crystal, symmetry, theory, remark, result
cherepanovite (RhAs), -, DFT-r2SCAN, -, volume of the conventional unit cell (8 atoms) 124.9 Å³
Pt2Cu3Al5, P4/mmm, EAM (force field), doubtful: it relaxed to a cell whose proportions differ from the given one's by over 8%, unit cell volume 150.0 Å³; number of formula units Z 1; volume per atom 15.00 Å³
ordered In0.5Sc0.5N, Pna21, PET-MAD-S 1.6 (machine-learned potential), -, volume of the unit cell (16 atoms) 239.8 Å³; volume per atom 14.99 Å³
Nb6AlGa, Pm-3, PET-MAD-S 1.6 (machine-learned potential), -, cell volume V 139.5 Å³; number of formula units Z 1
Pd2PtCu2, Pm, PET-OMat-S (machine-learned potential), -, unit cell volume 141.2 Å³; number of formula units Z 2; volume per atom 14.12 Å³
La4GeP, P4/mmm, PET-MAD-S 1.6 (machine-learned potential), -, cell volume V (Z = 1) 183.2 Å³
MgMnRu4Ga2, P4/mmm, PET-OMat-S (machine-learned potential), -, unit cell volume (Z = 1) 111.4 Å³
Pb7Ti8GeO32, Fmm2, DFT-HSE06, -, unit cell volume (Z = 4) 2246 Å³